Calculated properties

r²SCAN run on PbRu2Ce2 (No. 65) finished: hull distance = 22 meV per atom, cohesive energy (E_coh) = 5.17 eV/atom, DOS(E_F) = 0.70 per eV per atom, bare electronic specific heat coefficient γ = 8.30 mJ/(mol K²), density = 10.19 g/cm³, formation energy per atom including spin-orbit coupling = -0.502 eV/atom
r²SCAN run on Co3Mn (No. 59) finished: hull distance = 181 meV per atom, cohesive energy (E_coh) = 4.28 eV/atom, DOS(E_F) = 0.86 per eV per atom, bare electronic specific heat coefficient γ = 8.12 mJ/(mol K²), density = 8.27 g/cm³
r²SCAN run on Nb6MnRh (Pm-3) finished: hull distance = 4 meV per atom, cohesive energy (E_coh) = 6.08 eV/atom, DOS(E_F) = 0.81 per eV per atom, bare electronic specific heat coefficient γ = 15.28 mJ/(mol K²), density = 8.68 g/cm³
r²SCAN run on TiNbB2 (Amm2) finished: hull distance = 0.0 meV per atom, cohesive energy (E_coh) = 6.75 eV/atom, DOS(E_F) = 0.40 per eV per atom, bare electronic specific heat coefficient γ = 3.76 mJ/(mol K²), density = 6.13 g/cm³
r²SCAN run on AgMg4Y5 (No. 123) finished: hull distance = 4 meV per atom, cohesive energy (E_coh) = 3.18 eV/atom, DOS(E_F) = 0.87 per eV per atom, bare electronic specific heat coefficient γ = 20.4 mJ/(mol K²), density = 4.02 g/cm³
r²SCAN run on Cu4CaSr2O8 (No. 65) finished: hull distance = 23 meV per atom, cohesive energy (E_coh) = 4.65 eV/atom, DOS(E_F) = 0.22 per eV per atom, bare electronic specific heat coefficient γ = 7.7 mJ/(mol K²), density = 5.27 g/cm³
r²SCAN run on Y5CS4 (No. 139) finished: hull distance = 72 meV per atom, cohesive energy (E_coh) = 5.95 eV/atom, DOS(E_F) = 0.32 per eV per atom, bare electronic specific heat coefficient γ = 7.6 mJ/(mol K²), density = 4.76 g/cm³
r²SCAN run on CoFe8Y3 (No. 166) finished: hull distance = 21 meV per atom, cohesive energy (E_coh) = 4.57 eV/atom, DOS(E_F) = 0.46 per eV per atom, bare electronic specific heat coefficient γ = 13.1 mJ/(mol K²), density = 6.84 g/cm³
r²SCAN run on NbCaO3 (No. 74) finished: hull distance = 81 meV per atom, cohesive energy (E_coh) = 6.45 eV/atom, DOS(E_F) = 0.32 per eV per atom, bare electronic specific heat coefficient γ = 3.80 mJ/(mol K²), density = 4.87 g/cm³
r²SCAN run on ordered Ba0.5Sr0.5GaSi (No. 164) finished: hull distance = 2 meV per atom, cohesive energy (E_coh) = 3.70 eV/atom, DOS(E_F) = 0.37 per eV per atom, bare electronic specific heat coefficient γ = 2.61 mJ/(mol K²), density = 4.60 g/cm³
r2SCAN+U run on TiFe2Sr3O9 (No. 123) finished: hull distance = 5 meV per atom, DOS(E_F) = 0.07 per eV per atom, bare electronic specific heat coefficient γ = 2.4 mJ/(mol K²), density = 5.40 g/cm³
r²SCAN run on Cr6GaSi (Pm-3) finished: hull distance = 74 meV per atom, cohesive energy (E_coh) = 3.60 eV/atom, DOS(E_F) = 0.42 per eV per atom, bare electronic specific heat coefficient γ = 7.92 mJ/(mol K²), density = 6.85 g/cm³
r²SCAN run on Fe2NbB2 (No. 139) finished: hull distance = 45 meV per atom, cohesive energy (E_coh) = 6.07 eV/atom, DOS(E_F) = 0.39 per eV per atom, bare electronic specific heat coefficient γ = 4.65 mJ/(mol K²), density = 7.47 g/cm³
r²SCAN run on Pu3PaNa4S8 (No. 166) finished: hull distance = 3 meV per atom, cohesive energy (E_coh) = 4.65 eV/atom, DOS(E_F) = 0.63 per eV per atom, bare electronic specific heat coefficient γ = 23.8 mJ/(mol K²), density = 5.69 g/cm³, formation energy per atom including spin-orbit coupling = -1.875 eV/atom
r2SCAN+rVV10 run on IrFrGe (No. 129) finished: hull distance = 0.0 meV per atom, DOS(E_F) = 0.19 per eV per atom, bare electronic specific heat coefficient γ = 1.38 mJ/(mol K²), density = 9.66 g/cm³, formation energy per atom including spin-orbit coupling = -0.278 eV/atom
r²SCAN run on Zr2Pt9Ge (P4/mmm) finished: hull distance = 56 meV per atom, cohesive energy (E_coh) = 6.35 eV/atom, DOS(E_F) = 0.22 per eV per atom, bare electronic specific heat coefficient γ = 6.4 mJ/(mol K²), density = 17.46 g/cm³, formation energy per atom including spin-orbit coupling = -0.780 eV/atom
r²SCAN run on Ga3PdLa3 (No. 12) finished: hull distance = 41 meV per atom, cohesive energy (E_coh) = 4.24 eV/atom, DOS(E_F) = 0.69 per eV per atom, bare electronic specific heat coefficient γ = 11.48 mJ/(mol K²), density = 6.72 g/cm³
r²SCAN run on Zn2Ag5Ca (No. 71) finished: hull distance = 76 meV per atom, cohesive energy (E_coh) = 2.52 eV/atom, DOS(E_F) = 0.33 per eV per atom, bare electronic specific heat coefficient γ = 6.24 mJ/(mol K²), density = 7.66 g/cm³
r²SCAN run on IrO3 (No. 167) finished: hull distance = 110 meV per atom, cohesive energy (E_coh) = 4.52 eV/atom, DOS(E_F) = 0.44 per eV per atom, bare electronic specific heat coefficient γ = 4.16 mJ/(mol K²), density = 9.37 g/cm³, formation energy per atom including spin-orbit coupling = -0.637 eV/atom
r²SCAN run on GaPd2Gd (No. 62) finished: hull distance = 0.0 meV per atom, cohesive energy (E_coh) = 4.65 eV/atom, DOS(E_F) = 0.52 per eV per atom, bare electronic specific heat coefficient γ = 4.88 mJ/(mol K²), density = 9.88 g/cm³
r²SCAN run on Al9Mn2La (No. 191) finished: hull distance = 79 meV per atom, cohesive energy (E_coh) = 3.79 eV/atom, DOS(E_F) = 0.33 per eV per atom, bare electronic specific heat coefficient γ = 9.2 mJ/(mol K²), density = 3.81 g/cm³
r²SCAN run on Zn3Zr5 (No. 140) finished: hull distance = 30 meV per atom, cohesive energy (E_coh) = 4.32 eV/atom, DOS(E_F) = 0.67 per eV per atom, bare electronic specific heat coefficient γ = 12.64 mJ/(mol K²), density = 6.82 g/cm³
r²SCAN run on InHfSc2 (No. 11) finished: hull distance = 91 meV per atom, cohesive energy (E_coh) = 4.47 eV/atom, DOS(E_F) = 0.55 per eV per atom, bare electronic specific heat coefficient γ = 5.20 mJ/(mol K²), density = 7.03 g/cm³, formation energy per atom including spin-orbit coupling = -0.269 eV/atom
r²SCAN run on Ti2Ni (I4/mcm) finished: hull distance = 10 meV per atom, cohesive energy (E_coh) = 4.94 eV/atom, DOS(E_F) = 0.97 per eV per atom, bare electronic specific heat coefficient γ = 6.90 mJ/(mol K²), density = 5.72 g/cm³
r2SCAN+rVV10 run on Pt4Ba3Sb4 (No. 71) finished: hull distance = 39 meV per atom, cohesive energy (E_coh) = 4.80 eV/atom, DOS(E_F) = 0.32 per eV per atom, bare electronic specific heat coefficient γ = 8.4 mJ/(mol K²), density = 9.40 g/cm³, formation energy per atom including spin-orbit coupling = -0.923 eV/atom
r²SCAN run on NiS (No. 136) finished: hull distance = 26 meV per atom, cohesive energy (E_coh) = 4.26 eV/atom, DOS(E_F) = 0.66 per eV per atom, bare electronic specific heat coefficient γ = 3.14 mJ/(mol K²), density = 4.72 g/cm³; vs measured: NiS (NiAs type, P63/mmc): Sommerfeld coefficient = 6 mJ/(mol K²) (approximate, metallic high-temperature or high-pressure phase); NiS (phase not stated): cohesive energy = 797 kJ/mol, or 4.13 eV per atom (heats of formation), density = 5.45 g/cm³
r²SCAN run on Al2AuPt9 (No. 123) finished: hull distance = 38 meV per atom, cohesive energy (E_coh) = 5.60 eV/atom, DOS(E_F) = 0.88 per eV per atom, bare electronic specific heat coefficient γ = 24.8 mJ/(mol K²), density = 18.4 g/cm³, formation energy per atom including spin-orbit coupling = -0.436 eV/atom
r²SCAN run on Mo3NbTi2 (No. 65) finished: hull distance = 73 meV per atom, cohesive energy (E_coh) = 5.50 eV/atom, DOS(E_F) = 1.38 per eV per atom, bare electronic specific heat coefficient γ = 19.56 mJ/(mol K²), density = 8.22 g/cm³
r²SCAN run on AuMo2Hf3 (No. 123) finished: hull distance = 70 meV per atom, cohesive energy (E_coh) = 5.87 eV/atom, DOS(E_F) = 0.84 per eV per atom, bare electronic specific heat coefficient γ = 11.88 mJ/(mol K²), density = 13.8 g/cm³, formation energy per atom including spin-orbit coupling = -0.258 eV/atom
r²SCAN run on RhNiCo2 (No. 51) finished: hull distance = 41 meV per atom, cohesive energy (E_coh) = 4.87 eV/atom, DOS(E_F) = 0.94 per eV per atom, bare electronic specific heat coefficient γ = 8.84 mJ/(mol K²), density = 9.96 g/cm³
r²SCAN run on PtCa6Sr2 (No. 225) finished: hull distance = 11 meV per atom, cohesive energy (E_coh) = 2.70 eV/atom, DOS(E_F) = 0.57 per eV per atom, bare electronic specific heat coefficient γ = 12.15 mJ/(mol K²), density = 2.70 g/cm³, formation energy per atom including spin-orbit coupling = -0.269 eV/atom
r²SCAN run on Zn4Ca3Ge2 (No. 12) finished: hull distance = 20 meV per atom, cohesive energy (E_coh) = 2.71 eV/atom, DOS(E_F) = 0.29 per eV per atom, bare electronic specific heat coefficient γ = 6.03 mJ/(mol K²), density = 4.56 g/cm³